Computed values

Cr12BP3 (space group P1, triclinic) by r²SCAN -> cell volume V (Z = 1) 197.3 Å³
S (space group P42/mnm) by rVV10 -> cell volume V (4 atoms) 93.39 Å³
NiCd (space group P4/mmm, tetragonal) by r²SCAN -> cell volume V (2 atoms) 29.30 Å³
In2GaNAs2 (space group P3m1) by GGA-PBEsol -> cell volume V 130.6 Å³, number of formula units Z 1
CsAg2TiCl8 (space group P-1) by r2SCAN+rVV10 -> cell volume V 323.6 Å³, number of atoms in the cell 12, volume per atom 26.97 Å³
C15H18ClNO4S (space group P21, monoclinic) by r2SCAN+rVV10 -> cell volume V 792.0 Å³, number of atoms in the cell 80
Pd3S2 (space group C2/c, monoclinic) by r²SCAN -> cell volume V (Z = 4) 334.0 Å³
RbCs2TeF (space group P4/mmm, tetragonal) by WC -> cell volume V 183.0 Å³, number of formula units Z 1
B5N4P (space group I-4m2, tetragonal) by SevenNet-l3i5 (machine-learned potential) (remark: doubtful: it relaxed to a cell whose proportions differ from the given one's by over 8%) -> cell volume V 135.3 Å³, number of atoms in the cell 20
CrN (space group P-6m2) by GGA-PBE -> cell volume V (2 atoms) 16.16 Å³, volume per atom 8.080 Å³
rubidium tetrabromoaurate (space group P21/c, monoclinic) by PET-MAD-S 1.6 (machine-learned potential) -> cell volume V (Z = 2) 413.2 Å³, volume per atom 34.43 Å³
stannic oxide (space group Ibam, orthorhombic) by PET-OMAD-S (machine-learned potential) -> cell volume V (Z = 12) 613.1 Å³
SbAsO4 (space group I41/a) by GGA-PBEsol -> cell volume V (Z = 4) 289.7 Å³
NaNiO6I (space group P312, trigonal) by r²SCAN -> cell volume V (Z = 1) 109.4 Å³, volume per atom 12.16 Å³
Y2PtAu (space group P4/mmm, tetragonal) by HISS -> cell volume V 88.63 Å³, number of atoms in the cell 4, volume per atom 22.16 Å³
ScCu2InO4 (space group P-3m1) by GGA-PBE -> cell volume V 109.4 Å³, number of atoms in the cell 8
zinc germanium nitride (space group P-6m2, hexagonal) by rVV10 -> cell volume V 55.31 Å³, number of atoms in the cell 4, volume per atom 13.83 Å³
HfZr3Co4Ni4In4 (space group P-43m, cubic) by HSE -> cell volume V 251.6 Å³, number of formula units Z 1, volume per atom 15.72 Å³
Cu2ZnAlSi3AsP8 (space group P-4, tetragonal) by r²SCAN -> cell volume V 297.8 Å³, number of atoms in the cell 16
AlB2N2P (space group Imm2, orthorhombic) by GGA-PBEsol -> cell volume V 107.5 Å³, number of atoms in the cell 12
ordered SrHf0.5Zr0.5O3 (space group I4/m, tetragonal) by GGA-PBE -> cell volume V (20 atoms) 280.6 Å³, volume per atom 14.03 Å³
NaMoGa2F6 (space group Fm-3m, cubic) by HSE -> cell volume V (40 atoms) 625.2 Å³
Ag2CaSnSe4 (space group I-42m, tetragonal) by SevenNet-l3i5 (machine-learned potential) -> cell volume V 485.5 Å³, number of formula units Z 2, volume per atom 30.35 Å³
BFN (space group P4/mmm, tetragonal) by GGA-PBEsol -> cell volume V 131.8 Å³, number of formula units Z 1, volume per atom 13.18 Å³
MgZn4O5 (space group R-3m, rhombohedral) by GGA-PBEsol -> cell volume V (hexagonal axes) 289.9 Å³, number of formula units Z 3
chalcopyrite lithium indium telluride (space group I-42d, tetragonal) by r2SCAN+D3(BJ)-ATM -> cell volume V 523.3 Å³, number of atoms in the cell 16, volume per atom 32.71 Å³
Ge4SSe2Te (space group Pm) by rev-vdW-DF2 -> cell volume V 192.9 Å³, number of formula units Z 1
Mg5Zn (space group R32, rhombohedral) by DFT-LDA -> cell volume V (hexagonal axes) 354.7 Å³, number of formula units Z 3, volume per atom 19.71 Å³
CuZnO2 (space group Pmma, orthorhombic) by DFT-LDA -> cell volume V 92.27 Å³, number of atoms in the cell 8
AlCu (space group Pm-3m, cubic) by EAM (force field) -> cell volume V 27.99 Å³, number of formula units Z 1, volume per atom 13.99 Å³
ScTiRe4 (space group F-43m, cubic) by r²SCAN -> cell volume V (24 atoms) 399.3 Å³, volume per atom 16.64 Å³
HfCu (space group P4/nmm, tetragonal) by HSE -> cell volume V 68.38 Å³, number of formula units Z 2